Calculated properties

amorphous Hf56Zr30La9Si5 oxide
functional: r2SCAN with HSE06's shift
remark: a learned potential made the glass
calculated Eg (Tauc): 5.385 eV
n (λ = 633 nm): 2.080

amorphous Si0.66Mg0.34OxNy (N/(N+O) = 0.52)
functional: r2SCAN with HSE06's shift
remark: a learned potential made the glass
calculated Eg (Tauc): 5.132 eV
n (λ = 633 nm): 1.814

amorphous Ge15Se10Te75
functional: r2SCAN with HSE06's shift
remark: a learned potential made the glass; this method failed a lab check: Tauc gap, between like materials
calculated Eg (Tauc): 0.567 eV

amorphous Al0.54Lu0.46OxNy (N/(N+O) = 0.19)
functional: r2SCAN with HSE06's shift
remark: a learned potential made the glass
calculated Eg (Tauc): 4.445 eV
n (λ = 633 nm): 1.927